First-principles data

| crystal | space group | system | functional | theoretical energy band gap [eV] |
|---|---|---|---|---|
| BaAuScTe3 | C2/m | - | r2SCAN+rVV10 | 0.11 |
| TiPd3Au2 | Cmmm, no. 65 | - | r2SCAN | 0.00 |
| CsRbK2ZnAs2 | R3m | - | HSE06 | 1.17 |
| MgZn5Te6 | P3m1, no. 156 | biaxial ε_∥ = +1.6%, (10-10) plane | HSE06 | 2.07 |
| LiPt2Al | P4/mmm, no. 123 | - | r2SCAN | 0.00 |
| InGaAsP | R3m | - | HSE06 | 0.71 |
| Zn2SnO4 | R-3 | - | HSE06 | 2.87 |
| AgInTeS | I212121, no. 24 | - | r2SCAN | 0.68 |